tetragonal RbKSrCl4 in #107
functional: r2SCAN+rVV10 shifted to the HSE06 gap
photon energy at which the direct absorption coefficient reaches 1 μm⁻¹: 6.01 eV
calculated excess of the optical onset over the energy gap: 0.13 eV
photon energy at which the direct absorption coefficient reaches 10 μm⁻¹: 7.09 eV
direct absorption coefficient at 589 nm: 0.00 per μm
ideal solar conversion efficiency of a 0.5 micron thick PV cell without phonon-assisted absorption: 0.0 %

rhombohedral Y3Ag4InS8 in #166
functional: r2SCAN+rVV10
remark: may be too low, without LO-TO splitting
maximum phonon wavenumber: 312 cm⁻¹

Rb2PdAs2 in Cmcm
functional: DFT (PBEsol)
cell volume per atom: 29.9 Å3/atom

β-YF3-structured YF3(001)–Ta(110) interface
functional: r2SCAN+rVV10 with HSE06 band edges
Schottky barrier to the conduction band: 3.47 eV

trigonal OsRh3Be16Al4 in #156
functional: r2SCAN meta-GGA
r2SCAN electron-phonon resistivity at 300 K in the lowest-resistivity direction: 17.24 uOhm cm
r2SCAN electrical resistivity anisotropy ratio (max/min): 2.25
electrical resistivity due to phonon scattering at 77 K, calculated with Ziman's formula and the r2SCAN functional: 1.10 uOhm cm
temperature coefficient of the phonon-limited resistivity at 300 K: 0.538 % per K
r2SCAN Drude scattering time τ at 300 K: 36.3 fs
ħω_p (r²SCAN): 2.52 eV

TiGe in Pnma, on the lattice of TiSi
functional: r2SCAN+D3(BJ)-ATM
density of states within about 0.2 eV of the Fermi energy: 0.245 states/eV per atom

monoclinic ScNaS2O8 in #12
functional: DFT (PBEsol)
formation enthalpy: -2.12 eV atom⁻¹

monoclinic Ca3Ga4Al7 in #12
functional: r2SCAN meta-GGA
bare plasma frequency ωpl: 3.74 eV
RMS Fermi velocity: 6.63 ×10⁵ m/s
ρ0 × λ: 25.0 ×10⁻¹⁶ Ω m²
lowest plasma frequency ωp: 3.20 eV
ħω_p (max): 4.36 eV
resistivity × MFP along the best axis: 18.7 ×10⁻¹⁶ Ω m²